HSE06 gives Cu4GeSiS6 (space group Pc, No. 7) a theoretical band gap of 1.71 eV.
HSE06 predicts that SrCeGe2O7 (space group C2, No. 5) has a theoretical band gap of 4.09 eV.
HSE06 gives GaCrTeO6 (space group P42nm, No. 102) a theoretical band gap of 3.49 eV.
HSE06 gives RuTaO4 (space group I41md, No. 109) (remark: doubtful) a theoretical band gap of 1.55 eV.
HSE06 gives In3Se (space group Imma, No. 74) a theoretical band gap of 0.00 eV.
PBEsol gives Ni6Cu5Al (space group Immm, No. 71) (+2% uniaxial strain along [010]) a theoretical band gap of 0.00 eV.
HSE06 predicts that Ta4ReTe10 (space group Cm, No. 8) (+1% biaxial strain in the (001) plane) has a theoretical band gap of 0.00 eV.
PBEsol gives CaLuCo2Ge2 (space group C2/m, No. 12) a theoretical band gap of 0.00 eV.
LDA gives full-Heusler Co2MnSn a theoretical band gap of 0.00 eV.
PBEsol gives LaScAl2O6 (space group Imm2) (+1.6% biaxial strain in the (001) plane, other dimensions held) a theoretical band gap of 3.73 eV.
HSE06 gives CdSnSbP (space group Cc, No. 9) a theoretical band gap of 0.52 eV.
HSE06 gives KTiSiO4F (space group Pna21) a theoretical band gap of 4.83 eV.
r2SCAN gives the Hf2ZrNbN4(1 0 0) surface (space group I-4m2, No. 119) (4.5 Å film) a theoretical band gap of 0.00 eV.
DSH gives InAlN2 (space group P3m1) (-1.5% uniaxial strain along [0001]) a theoretical band gap of 2.07 eV. As measured, Al0.5In0.5N (alloy, wurtzite, P63mc) has an optical gap of 2.56 eV (film, sputtered on sapphire, degenerate n-type 10^20-10^21 cm-3, Burstein-Moss shifted).
PBEsol gives SmSc2Pd3 (space group P4/mmm, No. 123) a theoretical band gap of 0.00 eV.
HISS gives the (100) surface of YCu4Zn2 (space group I4/mmm) (9.5 Å film) a theoretical band gap of 0.00 eV.
HSE06 predicts that Rb2Cs2ThO4 (space group C2/m, No. 12) has a theoretical band gap of 2.87 eV.
HSE06 predicts that PbO2 (space group C2/m) (+1% uniaxial strain along [010]) has a theoretical band gap of 0.82 eV. Experiment gives unstrained PbO2 (β, P42/mnm) an optical gap of 1.7 eV.
BEEF-vdW predicts that CuAg3Mo2Te8 (space group F222, No. 22) (+2% biaxial strain in the (010) plane, other dimensions held) (remark: doubtful: the gap is so narrow that the bands may be crossed or inverted) has a theoretical band gap of 0.14 eV.
HSE06 gives C6H16Ag2Br4N2 (space group P21/c, No. 14) a theoretical band gap of 4.06 eV.
r2SCAN+rVV10 predicts that Y6Ir2AuTe3 (space group C2/m, No. 12) has a theoretical band gap of 0.00 eV.
r2SCAN gives NiAs-type NiPo a theoretical band gap of 0.00 eV.
HSE06 predicts that Ba2ZrO4 (space group Pbam, No. 55) has a theoretical band gap of 4.46 eV.
mTASK gives SnO (space group Pmn21, No. 31) a theoretical band gap of 2.40 eV. Experimentally, SnO (P4/nmm) has a band gap of 0.7 eV (indirect, approximate).
optB86b-vdW gives Na2PtI6 (space group R-3) (+3% uniaxial strain along [11-20]) a theoretical band gap of 0.99 eV.
HSE06 predicts that Rb3TiCl6 (space group P-1, No. 2) has a theoretical band gap of 2.83 eV.
HSE06 gives Rb3K2TeO6 (space group C2/m) a theoretical band gap of 0.66 eV.
HSE06 predicts that Li3UN3 (space group I4mm, No. 107) has a theoretical band gap of 1.07 eV.
SOGGA predicts that LiZrPdGa (space group F-43m) has a theoretical band gap of 0.95 eV.
HSE06+D3(BJ) predicts that LaBr2 (space group R3m) (-1.2% biaxial strain in the (0001) plane) has a theoretical band gap of 0.00 eV.
r2SCAN+rVV10 gives Ca2CdSnCl8 (space group P2/m, No. 10) a theoretical band gap of 3.58 eV.
HSE06 gives Sr2NH (space group P-3m1) a theoretical band gap of 2.63 eV.